First-principles data

DFT-r2SCAN run on Zr27HfTe26 in Amm2 finished: unit cell volume = 2625 Å³, number of formula units Z = 2
PW91 run on AlTi2C MAX phase finished: unit cell volume = 111.9 Å³, number of formula units Z = 2, volume per atom = 13.98 Å³
DFT-r2SCAN run on Au4Ag4SeS3 in Cm finished: unit cell volume = 561.8 Å³, number of formula units Z = 2
DFT-r2SCAN run on SnSi7 in P-43m finished: unit cell volume = 173.9 Å³, number of formula units Z = 1
r2SCAN+rVV10 run on Mg4CaTe5 in P6_3/mmc finished: unit cell volume (20 atoms) = 543.0 Å³
DFT-r2SCAN run on IrSc2Li in Fm-3m finished: unit cell volume (Z = 4) = 277.0 Å³
MS2 run on Bi2Sr2O5 in Pnma finished: unit cell volume = 675.4 Å³, number of atoms in the cell = 36
r2SCAN+rVV10 run on tetradymite (Bi14Te13S8) in R-3 finished: unit cell volume (hexagonal axes) = 3337 Å³, number of formula units Z = 3